Computed values

formula	space group	case	functional	remark	result
Ba4Sr4PbFe4Sn2O16Cl6	P-4m2	-	r2SCAN+U	-	compression modulus 61 GPa
Ru-Cu-Al compound Ru2Cu7Al3	P3m1	-	HSE06	-	density of states N(E) averaged over approximately EF ± 0.4 eV 0.310 states/eV per atom
yttrium rhodium carbide Y3RhC4	Immm	-	r2SCAN	-	DOS at the Fermi level 0.42 per eV per atom
hafnium boride Hf5B2	I4/mmm	-	r2SCAN	-	ΔEf -0.28 eV/atom
Ba-Au-Ga compound Ba2Au5Ga3	P-4m2	-	r2SCAN	-	perceptual lightness L* 82; a* value 2; b* value 5; chroma C* 6
Au-Ag-Ga compound Au5Ag6Ga	Immm	-	PBEsol	-	mean atomic volume 16.7 Å³/atom
chromium selenide Cr3Se4	P-3m1	-	r2SCAN+rVV10	-	magnetic moment per atom 1.43 μB/atom
BaAuSeF	Cmme	electrons	HSE06 with spin–orbit coupling	-	Seebeck coefficient S at T = 900 K and doping concentration 1e+18 cm⁻³ -615 μV K⁻¹; Seebeck coefficient S at T = 900 K and doping concentration 1e+19 cm⁻³ -418 μV K⁻¹; Seebeck coefficient S at T = 900 K and doping concentration 1e+20 cm⁻³ -231 μV K⁻¹; Seebeck coefficient S at T = 900 K and doping concentration 1e+21 cm⁻³ -85 μV K⁻¹
rhombohedral diyttrium carbide (10-14)/tetragonal AlInAs2(001) [zincblende (100)] junction	-	-	r2SCAN+rVV10	this method failed a lab check: work of separation	work of separation 1.60 J/m²
Mn2TiO6	P-31m	-	HSE06	-	largest absolute integrated magnetization in any Mn atomic sphere 2.57 Bohr magnetons
β-Si3N4	P63/m	H_i diffusion, q=-1	HSE06	-	Em along [0 0 1] 0.78 eV
Sc-Zn-Al compound ScZn11Al	C2/m	-	r2SCAN	-	average Bader charge of Sc 1.51 e; average Bader charge of Zn -0.23 e; average Bader charge of Al 1.07 e
W-Pt-Cu compound WPt12Cu3	P4/mmm	-	r2SCAN	-	plasma frequency 3.54 eV; r.m.s. Fermi speed 3.01 ×10⁵ m/s; ρλ 13.0 ×10⁻¹⁶ Ω m²; lowest Drude plasma frequency 3.00 eV; maximum plasma energy ħω_p 3.78 eV; resistivity–mean free path product along the best axis 11.1 ×10⁻¹⁶ Ω m²
NH3SO3	Pbca	-	r2SCAN+rVV10	-	dNN(N–H) 1.03 Å; dNN(S–O) 1.44 Å
strontium nickel ruthenium oxide Sr2NiRuO6	P4/mnc	-	r2SCAN+U	-	DOS at the Fermi level 0.46 per eV per atom
amorphous Si20.5K11.4P6.1O62	-	-	r2SCAN+rVV10	a learned potential made the glass	constant-volume specific heat (harmonic approximation, 500 K) 0.916 J/g·K; constant-volume specific heat (harmonic approximation, 600 K) 0.968 J/g·K
Pt-Pd-In compound Pt3Pd2In	Fddd	-3% isotropic strain within the (001) plane	vdW-DF2	-	calculated bandgap energy 0.00 eV
Ca-Mg-Ag compound Ca2Mg3Ag4	Cmce	-	r2SCAN	-	ΔEf -0.21 eV/atom
Bi3OSe3	P63/m	(10-11) face	r2SCAN+rVV10	-	valence band maximum below the vacuum level 4.09 eV
silver magnesium chromium chloride AgMgCrCl6	P-31c	-	r2SCAN+U	-	calculated minimum vertical gap between the valence and conduction bands 2.13 eV
barium calcium silver fluoride BaCa2AgF8	P-1	-	r2SCAN	-	elastic stiffness C45 -0.9 GPa; elastic stiffness C46 -1.7 GPa; elastic stiffness C56 2.8 GPa
hafnium niobium carbide Hf4NbC5	R-3m	-	r2SCAN	-	ΔEf -1.00 eV/atom
indium gallium aluminum selenide In2GaAlSe4	C2	+3% isotropic strain within the (001) plane	r2SCAN	-	E(ε) − E(0) 3.261 meV per atom; mean in-plane stress (negative in compression) 0.019 GPa
V4SiTe4S4	F-43m	-	r2SCAN	without LO-TO splitting	highest optical phonon frequency at Γ 417 1/cm
Pt7Ni	Fm-3m	-	HSE06	-	calculated bandgap energy 0.00 eV
Ru-Zn-Cd compound RuZn3Cd3	C2/m	-	PET-OMat-S (machine-learned potential)	-	ΔEf 0.03 eV/atom
Hf2GeS4Se2	Cm	-0.5% [010] uniaxial strain	rVV10	-	lowest zone-center optical phonon frequency (negative if imaginary) -50.81 1/cm
I-42d MgGeP2(110) on I-42d MgGeAs2(110)	-	-	r2SCAN+rVV10	-	work of separation 1.71 J/m²; shortest interatomic distance across the interface 2.34 Å; interface dipole 0.04 eV
ruthenium platinum nickel germanide RuPtNi2Ge2	P4mm	-	SevenNet-0 (machine-learned potential)	-	ΔEf -0.32 eV/atom
Ca3YPt4	I4/mmm	-	r2SCAN	-	G 35 GPa; modulus of elasticity in tension 93 GPa
hafnium zirconium palladium arsenide Hf2ZrPd4As4	Pm	-	r2SCAN	-	plasma frequency 0.97 eV; r.m.s. Fermi speed 2.71 ×10⁵ m/s; ρλ 153 ×10⁻¹⁶ Ω m²; lowest Drude plasma frequency 0.73 eV; maximum plasma energy ħω_p 1.15 eV; resistivity–mean free path product along the best axis 97.0 ×10⁻¹⁶ Ω m²
Sr3CaS4	Cmmm	neutral S vacancy, S-rich	r2SCAN	-	defect formation enthalpy ΔHf 5.35 eV